Calculations on Rh3Sb [I4/mmm] with HSE06 (remark: without LO-TO splitting) yield a highest-frequency Γ mode without LO–TO splitting of 229 cm-1.

With LDA, we obtain for LiCdSBr [P3m1] a VRH shear modulus G of 11.15 GPa, an E_Hill of 30.65 GPa, a single-crystal elastic constant C11 of 65.85 GPa, a single-crystal elastic constant C12 of 40.71 GPa and a single-crystal elastic constant C13 of 29.96 GPa.